[PBEsol] orthorhombic HfZrSn [#62]: unit cell volume (Z = 4) = 255.6 Å³
[PBEsol] orthorhombic Ga₃P₂N [#36]: unit cell volume = 400.2 Å³, number of formula units Z = 4
[SevenNet-l3i5 (machine-learned potential)] monoclinic ScAlO₃ [#8]: unit-cell volume = 228.5 Å³, number of atoms in the cell = 20, volume per atom = 11.43 Å³
[PBEsol] InCu3O2 [R-3m]: unit cell volume (hexagonal axes) = 277.2 Å³, number of atoms in the cell = 18
[HSE12] cubic PtAg₃ [#221]: unit cell volume = 67.39 Å³, number of formula units Z = 1, volume per atom = 16.85 Å³
[LDA] orthorhombic PVO₄ [#65] (remark: not the ground state): conventional cell volume = 101.2 Å³, number of atoms in the cell = 12, volume per atom = 8.431 Å³
[SevenNet-0+D3(BJ) (machine-learned potential)] α-PbO2-type SiO₂: cell volume (12 atoms) = 93.11 Å³
[PBE] matlockite-type LaOCl: unit cell volume (6 atoms) = 119.1 Å³
[PBEsol] orthorhombic SrPt₂B₂ [#70]: unit cell volume (40 atoms) = 633.6 Å³, volume per atom = 15.84 Å³
[HSE06] tetragonal NaAgTlPO₄ [#82]: cell volume = 240.0 Å³, number of atoms in the cell = 16
[PBEsol] monoclinic MgCuW₂O₈ [#3]: volume of the unit cell (12 atoms) = 129.9 Å³
[PET-MAD-S 1.6+D3(BJ) (machine-learned potential)] monoclinic Te₂AsPCl₂ [#6]: conventional cell volume = 160.0 Å³, number of formula units Z = 1
[r2SCAN+rVV10] YSeBr [Pmmn]: unit cell volume (Z = 2) = 183.7 Å³
[r2SCAN] NaAlH4 [I41/a]: unit cell volume = 266.6 Å³, number of formula units Z = 4, volume per atom = 11.11 Å³
[r2SCAN+rVV10] tetragonal RbTl₄F₅ [#87]: unit cell volume (Z = 2) = 424.0 Å³
[r2SCAN] monoclinic Sr₅Sn₂ [#15]: conventional cell volume (28 atoms) = 1186 Å³